1. BaTaO<sub>3</sub> (Pm-3m): r2SCAN meta-GGA root-mean-square Fermi velocity 7.36 10⁵ m/s
2. YMgTe<sub>2</sub> (P-3m1): r2SCAN meta-GGA root-mean-square Fermi velocity 5.67 10⁵ m/s, plasma frequency along a 3.94 eV, plasma frequency along b 3.94 eV, plasma frequency along c 1.10 eV